Calculated properties

Q: What does r2SCAN meta-GGA give for Rh2Si (Pnma)?
A: The energy above hull is 0.0 meV/atom, the cohesive energy is 5.93 eV/atom, the states at Fermi level is 0.75 per eV per atom, the unenhanced Sommerfeld coefficient is 5.28 mJ/(mol K²) and the density is 9.86 g/cm³.
Measurements on Rh2Si (Pnma) find a density of 9.9 g/cm³ (α-Co2Si type).